BaCuSe2 (P4/nmm), (001) surface, 9.4 Å film
functional: GGA-PBEsol
calculated energy band gap: 0.0 eV